DFT results

| crystal | space group | method | energy above the convex hull [meV per atom] | crystal binding energy relative to isolated atoms [eV atom⁻¹] | electronic DOS g(E_F) [per eV per atom] | γ_bare [mJ/(mol K²)] | volumetric mass density [g cm⁻³] | SOC-corrected formation energy [eV atom⁻¹] |
|---|---|---|---|---|---|---|---|---|
| tetragonal Ca11Sb10 | I4/mmm, no. 139 | r2SCAN+rVV10 | 11 | 3.62 | 0.25 | 12.2 | 4.47 | -1.128 |